Computed values

Formula; Space group; Functional; Result
Ru2Al3; I4/mmm; r²SCAN; "cell volume V 135.2 Å³; number of formula units Z 2"
Pu2SOF2; I222; SevenNet-l3i5 (machine-learned potential); "cell volume V (24 atoms) 408.4 Å³; volume per atom 17.01 Å³"